{"compound": "orthorhombic silver indium disulfide", "system": "sulfur interstitial (S_i), at the chemical potential limit most favorable to the defect", "method": "r2SCAN with HSE06 band edges", "defect formation energy at the valence band maximum (q = +1) [eV]": 0.84, "defect formation energy at the valence band maximum (q = 0) [eV]": 1.29, "defect formation energy at the valence band maximum (q = -1) [eV]": 3.40, "defect formation energy at the valence band maximum (q = -2) [eV]": 4.80}
{"compound": "ruthenarsenite (ruthenium monoarsenide)", "method": "DFT-r2SCAN", "G-modulus [GPa]": 85.3, "Young's modulus E [GPa]": 222, "Poisson's coefficient ν": 0.30, "ρ [g/cm3]": 9.60, "modulus of hydrostatic compression [GPa]": 187, "universal elastic anisotropy index": 0.17}